First-principles data

When Cs2SnF4 (#63) is calculated with r²SCAN shifted to the HSE06 gap, the calculated blueshift of the absorption onset from the bandgap is 0.03 eV, the photon energy hν at the 10 per micron onset of direct absorption is 2.76 eV, the absorption coefficient at 589 nm from direct transitions is 0.00 per μm and the theoretical maximum power conversion efficiency of a 0.5 μm thick solar cell from direct absorption is 8.0 %. We ran DFT-LDA on SrCa2Si (P4/mmm) and found that its softest optical mode frequency at q = 0 (negative if unstable) is 67.32 cm⁻¹.